Calculated properties

Within BEEF-vdW, hexagonal molybdenum monoarsenide (P6₃/mmc, no. 194) is found to have a unit cell volume (Z = 2) of 65.82 Å³ and a volume per atom of 16.45 Å³.

orthorhombic ZrTi₂Co₃P₃ (Ima2, no. 46) was studied in GGA-PBE, where its unit cell volume equals 463.3 Å³ and its number of formula units Z equals 4.

monoclinic Li₁₃Co₆RuO₂₀ (P2, no. 3) was studied in r2SCAN+U, where its unit cell volume (Z = 1) equals 322.4 Å³.

LaZr3N4 (Pm-3m) was studied in DFT-LDA, where its unit cell volume equals 103.9 Å³ and its number of atoms in the cell equals 8.

Within r²SCAN, orthorhombic Eu₂CdBi₂ (Cmc2₁, no. 36) is found to have a unit cell volume of 669.7 Å³ and a number of formula units Z of 4.

Within GGA-PBEsol, monoclinic MgHf₂ (C2/m, no. 12) is found to have a unit cell volume (Z = 2) of 131.8 Å³.

cubic AsTe (Fm3̄m, no. 225) was studied in CHGNet 0.3.0 (machine-learned potential), where its unit cell volume equals 208.3 Å³ and its number of atoms in the cell equals 8.

Within PBE+D3(BJ), trigonal ordered SnS₁.₂₅Se₀.₇₅ (P3m1, no. 156) is found to have a unit cell volume of 283.6 Å³ and a number of atoms in the cell of 12.

orthorhombic Cs₂GeP₂ (Ibam, no. 72) was studied in r2SCAN+SOC, where its unit cell volume (20 atoms) equals 693.2 Å³.

monoclinic Ge₅B₂O₁₃ (C2, no. 5) was studied in GGA-PBE, where its unit cell volume (Z = 2) equals 1156 Å³.

cubic Ti₄CuNi₇Al₄ (P4̄3m, no. 215) was studied in GGA-PBEsol, where its unit cell volume (16 atoms) equals 199.6 Å³.

PbZnPF (P4/nmm) was studied in SevenNet-l3i5 (machine-learned potential), where its unit cell volume (Z = 2) equals 145.3 Å³.

rhombohedral CuGeAsSe (R3m, no. 160) was studied in r²SCAN, where its unit cell volume (hexagonal axes) equals 261.1 Å³ and its number of atoms in the cell equals 12.

Within r2SCAN+rVV10, hexagonal LiTh₄Sb₂Te₃ (P6₃/mmc, no. 194) is found to have a unit cell volume of 623.8 Å³ and a number of formula units Z of 2.

Within SevenNet-l3i5 (machine-learned potential), tetragonal BaLaTi₂C₅ (P4/mmm, no. 123) is found to have a unit cell volume of 144.0 Å³ and a number of atoms in the cell of 9.

Within HSE, orthorhombic Rh₂CuZn₃ (Cmmm, no. 65) is found to have a unit cell volume of 159.7 Å³, a number of atoms in the cell of 12 and a volume per atom of 13.30 Å³.

orthorhombic Na₅Mn₂BiP₂ (Cmcm, no. 63) was studied in r2SCAN+rVV10, where its unit cell volume equals 995.2 Å³ and its number of formula units Z equals 4.

Within r²SCAN, tetragonal BaCu₂SeS (P4/nmm, no. 129) is found to have a unit cell volume (Z = 2) of 202.9 Å³ and a volume per atom of 20.29 Å³.

Within r²SCAN, Cu4AgAl5 (P4/mmm) is found to have a unit cell volume of 137.4 Å³ and a number of atoms in the cell of 10.

orthorhombic KPtPb₄ (Immm, no. 71) was studied in r²SCAN, where its unit cell volume (24 atoms) equals 844.8 Å³ and its volume per atom equals 35.20 Å³.

Within GGA-PBEsol, tetragonal KAgTlAlS₄ (I4̄, no. 82) is found to have a unit cell volume of 410.1 Å³, a number of atoms in the cell of 16 and a volume per atom of 25.63 Å³.

Within HSE, monoclinic Ca₂Zr₃O₈ (C2/m, no. 12) is found to have a unit cell volume (Z = 2) of 371.4 Å³.

Pd6Au2Ag (C2/m) was studied in r²SCAN, where its unit cell volume equals 282.8 Å³ and its number of formula units Z equals 2.

monoclinic RbAgZnCl₄ (P2₁/m, no. 11) was studied in r2SCAN+rVV10, where its unit cell volume (Z = 2) equals 361.8 Å³.